Computed values

Calculations on palladium diselenide (001) (Pbca) with an indium arsenide (110) (F-43m) overlayer with r2SCAN+rVV10 yield a work of separation of 0.28 J/m^2, a shortest distance across the interface of 3.24 angstrom and an interface dipole of -0.05 eV. With r2SCAN shifted to the HSE06 gap, we obtain for La1 O4 Sc1 Sr1 (Cmc2_1) a static index of refraction (electronic only) of 1.97, a high-frequency dielectric constant of 3.89, a refractive index at a wavelength of 589 nm of 2.01, a Δn(λ → ∞) of 0.042, a refractive-index anisotropy at 589 nm of 0.043 and a constringence of 39. Calculations on AlMoO(PO4)2 (P4/ncc) with r2SCAN+U yield a one-dimensional rms displacement of Al atoms at 0 K of 0.046 angstrom, a one-dimensional rms displacement of Mo atoms at 0 K of 0.034 angstrom, a one-dimensional rms displacement of P atoms at 0 K of 0.041 angstrom and a one-dimensional rms displacement of O atoms at 0 K of 0.064 angstrom. With r2SCAN+U, we obtain for Fe1 O5 Y2 (Pnma) (temperature: 300 K) a 50% quantile of the κL-weighted phonon frequency distribution for a 100 nm grain size of 84 cm^-1 and a 90% quantile of the κL-weighted phonon frequency distribution for a 100 nm grain size of 234 cm^-1. Calculations on Ca2 Hf1 N4 Sn1 (C2/m) with r2SCAN+rVV10 yield a ρ_calc of 6.93 g/cc, a formation energy with respect to competing phases of 46 meV/atom and a crystal binding energy relative to isolated atoms of 5.47 eV atom⁻¹. With r2SCAN+U, we obtain for Ca5 Co3 O16 Si4 (P-1) a bulk modulus of 112 GPa. With r2SCAN with HSE06 band edges, we obtain for antisite bismuth on the titanium sublattice in Bi4 O12 Ti3 (Pc) (Wyckoff 2a (0.83, 0.25, 0.49), at the chemical potential limit that most favors the defect) a formation energy at the VBM for charge state +1 of -0.40 eV, a formation energy at the VBM for charge state 0 of 1.49 eV and a formation energy at the VBM for charge state -1 of 3.12 eV. Calculations on Cs2 F7 Rb1 Si1 (Cmmm) with r²SCAN yield an average Bader charge of Cs of 0.93 e, an average Bader charge of Rb of 0.92 e, an average Bader charge of Si of 3.41 e and an average Bader charge of F of -0.88 e. With r2SCAN+rVV10 and r2SCAN, we obtain for Ga2 In1 Sb3 (Cc) a Fröhlich polaron constant α of conduction electrons of 0.018, a binding energy of the electron polaron of 0.47 meV, an electron polaron mass of 0.021 m₀, a Frohlich coupling strength for holes of 0.065, an E_bind of the hole polaron of 1.7 meV and a hole polaron effective mass of 0.26 m₀. With r²SCAN, we obtain for Ag1 Ca2 F8 Ga1 (Cmmm) a valence-band separation Ev1 − Ev2 of 0.85 eV. With r²SCAN, we obtain for Ba2Y3Sn4 (P21/c) a number of 5p electrons per barium atom in filled states of 6.0, an occupied Ba 5p band center relative to the Fermi level of -13.85 eV, a number of 4d electrons per yttrium atom in filled states of 1.9, an occupied Y 4d band center relative to the Fermi level of -1.95 eV, a number of 5s electrons per tin atom in filled states of 1.5 and an occupied Sn 5s band center relative to the Fermi level of -7.25 eV. Calculations on Ge1 In2 Li2 S6 (Cc) with PBE yield a formation enthalpy of -0.77 eV atom⁻¹. With r²SCAN, we obtain for Mn6CoRh (P4/mmm) a C_abs/V of a small sphere in water (400–700 nm) of 12 μm²/μm³ and a C_abs/V of a small sphere in water (700–1350 nm) of 2.6 μm²/μm³. With r²SCAN, we obtain for Mo1 Si1 Tc1 (Pnma) a ρ_calc of 8.60 g/cc, a formation energy with respect to competing phases of 160 meV/atom, a crystal binding energy relative to isolated atoms of 5.76 eV atom⁻¹ and a total DOS at the Fermi energy of 0.73 per eV per atom. With r²SCAN, we obtain for La1 N4 Sr1 (C2) a surface energy of the most stable facet and termination in the N-rich limit of 0.39 J/m^2 and an electron work function for the energetically most favorable surface orientation and termination in the nitrogen-rich limit of 3.17 eV. Calculations on Ag5 Ba2 S6 Y1 (C2/m) with r²SCAN yield a Ba-site Vzz of 2.64 ×10²¹ V/m², an EFG asymmetry (Ba) of 0.28, a modulus of the barium nuclear quadrupole coupling e²Qq/h of 15.1 MHz, a highest Ba NQR frequency of 7.63 MHz, an Y-site Vzz of 2.72 ×10²¹ V/m² and an EFG asymmetry (Y) of 0.43. With r²SCAN, we obtain for Ga2 Sc1 Y2 (C2/m) a logarithmic volume derivative of the magnetic moment of 0.82 and a hydrostatic bulk modulus of 65.0 GPa. With r2SCAN+U+rVV10 shifted to the HSE06 gap, we obtain for KTiCl3 (P1) a refractive index n at 53° from [010] (λ = 589 nm) of 1.73, a n at 589 nm along the indicatrix axis 24° from the crystallographic c axis of 1.75 and a na(589 nm) of 1.86. Calculations on FeNi3Pd (P-1) with r²SCAN yield a density of electronic states at εF of 0.67 per eV per atom. With PET-OMat-S (machine-learned potential), we obtain for Co2 La1 Si1 Sn1 (I4mm) (fixed LaCo2SiGe cell) a lowest Γ-point phonon frequency excluding acoustic modes (imaginary reported as negative) of 145.2 cm^-1. Calculations on Ba4 Li1 Mn1 O12 Te1 W1 (P3m1) (double counting: following, kelvin: 600) with PBEsol+DMFT at 600 K yield a relative DMFT spectral weight of the magnetic ions at the poorer gap edge (taken as 0 for no gap or a gap set by a wide band) of 0.00 %. Calculations on C8H16N2O8S2 (P-1) (under 6 GPa pressure) with rVV10 (remark: doubtful: the cell isn't fully relaxed) yield a hole eff. mass (directional harmonic avg.) of 5.125 m₀. With HSE06, we obtain for Ni3Pt (P4/mmm) a calculated bandgap energy of 0.00 eV. Calculations on the MnP-structured iridium monosilicide (011)/molybdenum(110) interface with r2SCAN+rVV10 (remark: this method failed its lab check) yield a work of separation of 4.29 J/m^2, a work of adhesion Wad (at most 2γ_metal) of 4.29 J/m^2 and a contact angle of 74 degrees. With r²SCAN, we obtain for Au9In4 (P-43m) an imaginary part of the interband dielectric function at 3 eV of 7.7 and an imaginary part of the interband dielectric function at 5 eV of 4.1. With r2SCAN+D3(BJ), we obtain for Cu4 S6 Si1 Sn1 (Cm) (under biaxial strain of -3.6% in the (001) plane) a ΔE vs. the undeformed cell of 23.52 meV/atom and an avg. in-plane stress (+ = tension) of -5.788 GPa. With r²SCAN, we obtain for Cu3 S2 Se2 Ta1 (Cmm2) an electron effective mass mn* (density of states) of 2.1 m₀, an effective density of states in the conduction band at 300 K of 7.7e+19 per cm³, an E_CB2 − E_CB1 of 0.46 eV, an effective mass (holes) of 0.91 m₀, a DOS effective mass m*_DOS (holes) of 1.2 m₀ and an effective DOS Nv (T = 300 K) of 3.5e+19 per cm³. With r2SCAN+rVV10, we obtain for C3H6N6O (P2_1/c) an electron effective mass mn* (density of states) of 12 m₀, an effective density of states in the conduction band at 300 K of 1e+21 per cm³, an E_CB2 − E_CB1 of 0.00 eV, a DOS effective mass m*_DOS (holes) of 28 m₀, an effective DOS Nv (T = 300 K) of 3.8e+21 per cm³ and a valence-band separation Ev1 − Ev2 of 0.00 eV. With r2SCAN+rVV10, we obtain for B1 F1 Se1 (C2/m) an effective mass of holes in the b direction of 0.16 m₀, a mh* along c of 4.5 m₀ and a hole effective mass along the a axis of 8.0 m₀. Calculations on a dilute P impurity in C1 V2 (P-3m1) with r²SCAN (remark: it replaces C; with a chemical potential of -1.68 eV for the replaced atom) yield a heat of solution ΔH_sol from the pure element of 0.23 eV. With r2SCAN+rVV10, we obtain for Cl5 In1 Pb1 Zn1 (C2/c) a calculated minimum direct band gap of 3.60 eV and a calculated energy gap including spin-orbit interaction of 3.00 eV. Calculations on Be1 K1 P1 (C2/m) with r²SCAN yield a K-site Vzz of 0.82 ×10²¹ V/m², an EFG asymmetry (K) of 0.84, a modulus of the potassium nuclear quadrupole coupling e²Qq/h of 1.20 MHz, a highest K NQR frequency of 0.664 MHz, a Be-site Vzz of 0.90 ×10²¹ V/m² and an EFG asymmetry (Be) of 0.22.